Simulation summary

formula  symmetry  functional  result
orthorhombic CrErO$_{3}$  -  r²SCAN+U  conventional cell volume 214.6 Å³; number of atoms in the cell 20
cubic Hf$_{3}$Si  No. 221  DFT (r2SCAN)  volume of the unit cell 76.95 Å³; number of atoms in the cell 4; volume per atom 19.24 Å³
monoclinic ZnMg$_{3}$O$_{4}$  No. 13  DFT (r2SCAN)  unit cell volume (16 atoms) 150.4 Å³
tetragonal Co$_{9}$VNb$_{2}$  No. 123  DFT (r2SCAN)  volume of the unit cell (Z = 1) 138.6 Å³; volume per atom 11.55 Å³
alpha-AuSe  -  optB86b-vdW  conventional cell volume (16 atoms) 377.6 Å³
wurtzite CdS  -  MACE-MPA-0+D3(BJ) (machine-learned potential)  cell volume V 101.3 Å³; number of formula units Z 2
tetragonal InTiHf$_{2}$  No. 123  DFT (r2SCAN)  unit cell volume (4 atoms) 83.48 Å³
cubic Zn$_{5}$Ni$_{4}$Sb$_{4}$  No. 215  DFT (r2SCAN)  unit cell volume (13 atoms) 215.3 Å³